Computed values

BEEF-vdW gives SrPbWMoO<sub>8</sub> (I-4) a lowest zone-centre optic mode frequency (negative when imaginary) of 58.99 cm⁻¹.
r2SCAN meta-GGA gives AlTa<sub>3</sub>S<sub>6</sub> (P6<sub>3</sub>/mcm) a real part of the relative permittivity at 633 nm of 13 and an absorptive part ε<sub>2</sub> of the complex permittivity for 633 nm light of 9.8.
r2SCAN meta-GGA gives RaV<sub>2</sub>O<sub>6</sub> (C222) an average net Bader charge per Ra atom of 1.73 e, an average net Bader charge per V atom of 2.26 e and an average net Bader charge per O atom of -1.04 e.
HSE06 hybrid DFT predicts that Sb<sub>4</sub>(P<sub>2</sub>Se<sub>6</sub>)<sub>3</sub> (P2<sub>1</sub>/c) has a calculated minimum vertical gap between the valence and conduction bands of 2.09 eV, a calculated band gap in the presence of spin-orbit coupling of 2.02 eV and a calculated smallest same-k valence-to-conduction gap with SOC of 2.04 eV.